Q: What does DFT-r2SCAN give for Cu2 S4 Si1 Sr1 (I-4, No. 82)?
A: The cell volume (16 atoms) is 339.7 Å³ and the volume per atom is 21.23 Å³.

Q: What does DFT-r2SCAN give for K2Cd2SnP (P4/nmm)?
A: The cell volume is 345.4 Å³ and the number of formula units Z is 2.

Q: What does r²SCAN+U give for Bi2 Mn1 O4 (P4$_2$/mbc, No. 135)?
A: The cell volume (Z = 4) is 477.7 Å³.

Q: What does DFT-r2SCAN give for O1 Ta1 (R-3m, No. 166)?
A: The cell volume (hexagonal axes) is 65.92 Å³ and the number of formula units Z is 3.

Q: What does MACE-MPA-0 (machine-learned potential) give for Fe1 Mn5 Pd6 (C2/m, No. 12) (remark: not the ground state)?
A: The cell volume is 361.5 Å³, the number of formula units Z is 2 and the volume per atom is 15.06 Å³.

Q: What does vdW-DF3-opt2 give for α-TiPd?
A: The cell volume is 61.36 Å³, the number of formula units Z is 2 and the volume per atom is 15.34 Å³.

Task: estimate the DFT-PBE result for Bi2 F7 Rb1 (P-1, No. 2).
Answer: cell volume (Z = 1) 196.3 Å³

Q: What does DFT-PBEsol give for YScO3 (P63/mmc)?
A: The cell volume (Z = 2) is 133.2 Å³.

Q: What does MACE-MPA-0 (machine-learned potential) give for Ca1 Hf1 O6 Pb1 Ti1 (P-42c, No. 112)?
A: The cell volume is 257.4 Å³, the number of formula units Z is 2 and the volume per atom is 12.87 Å³.

Q: What does r²SCANh give for Cs2PtAu2(CN)4 (P-1)?
A: The cell volume is 297.6 Å³, the number of atoms in the cell is 13 and the volume per atom is 22.89 Å³.

Q: What does PET-OMAD-S (machine-learned potential) give for Hg2 Pb1 Se2 Te1 (P3m1, No. 156)?
A: The cell volume (6 atoms) is 155.3 Å³.

Task: estimate the vdW-DF3-opt2 result for ThSi2-type YSi$_2$.
Answer: cell volume 229.0 Å³ and number of formula units Z 4

Task: estimate the DFT-r2SCAN result for Al1 In1 S3 (Cc, No. 9).
Answer: cell volume (Z = 4) 493.0 Å³

Q: What does r²SCAN+rVV10 give for Cl2 F1 Ru1 (Immm, No. 71)?
A: The cell volume is 151.4 Å³ and the number of formula units Z is 2.

Task: estimate the DFT-r2SCAN result for Al6 Ta1 Ti1 (P4/mmm, No. 123).
Answer: cell volume 125.2 Å³ and number of atoms in the cell 8

Task: estimate the DFT (LDA) result for Bi2 Se3 (R-3c, No. 167).
Answer: cell volume (hexagonal axes, 30 atoms) 906.0 Å³ and volume per atom 30.20 Å³

Q: What does vdW-DF-cx give for C2 Li4 N3 P1 (Amm2, No. 38)?
A: The cell volume (Z = 2) is 303.8 Å³ and the volume per atom is 15.19 Å³.

Task: estimate the DFT-PBE result for MgMnOTe (Pm).
Answer: cell volume 137.1 Å³ and number of atoms in the cell 8

Q: What does DFT-r2SCAN give for CaCdZn2Te4 (R3m)?
A: The cell volume (hexagonal axes, Z = 3) is 808.3 Å³ and the volume per atom is 33.68 Å³.

Q: What does r²SCAN+rVV10 give for Co1 Mn1 (R-3m, No. 166)?
A: The cell volume (hexagonal axes, Z = 6) is 121.0 Å³.

Task: estimate the r²SCAN+rVV10 result for F6 K2 Re1 (P-3m1, No. 164).
Answer: cell volume 129.8 Å³ and number of formula units Z 1

Task: estimate the DFT-r2SCAN result for Ga2 N1 Ta5 (I4/mmm, No. 139).
Answer: cell volume (Z = 2) 250.4 Å³

Task: estimate the SCAN result for ordered Zr$_{0.5}$Hf$_{0.5}$Ru (Fm-3m, No. 225).
Answer: cell volume 270.4 Å³ and number of atoms in the cell 16

Q: What does r²SCAN+rVV10 give for Bi4 Rh1 (Ia-3d, No. 230)?
A: The cell volume (120 atoms) is 3384 Å³.

Task: estimate the DFT-r2SCAN result for C1 K2 Mo1 O6 (C2, No. 5).
Answer: cell volume 372.6 Å³ and number of formula units Z 2

Task: estimate the r²SCAN+U result for Mn1 O4 U1 (Imma, No. 74).
Answer: cell volume (Z = 4) 312.5 Å³

Task: estimate the DFT-r2SCAN result for Ag2 O6 Sb1 Ta1 (Fm-3m, No. 225).
Answer: cell volume 488.4 Å³ and number of formula units Z 4

Q: What does DFT-r2SCAN give for Al4 Ca1 Mo2 (I4/mmm, No. 139)?
A: The cell volume is 243.0 Å³ and the number of formula units Z is 2.

Task: estimate the DFT-r2SCAN result for Hf6Nb2CrIn3 (Cmmm).
Answer: cell volume (Z = 2) 486.7 Å³

Task: estimate the DFT-r2SCAN result for F6 Li2 Si1 (P-3m1, No. 164).
Answer: cell volume 129.2 Å³, number of formula units Z 1 and volume per atom 14.35 Å³

Task: estimate the DFT-HSE06 result for Ag1 F6 Ru1 (R-3, No. 148) (remark: doubtful: the cell may not be fully relaxed).
Answer: cell volume (hexagonal axes, 24 atoms) 409.4 Å³ and volume per atom 17.06 Å³

Task: estimate the r²SCAN+U+rVV10 result for Li7V2O2Cl9 (P-1).
Answer: cell volume 331.2 Å³, number of formula units Z 1 and volume per atom 16.56 Å³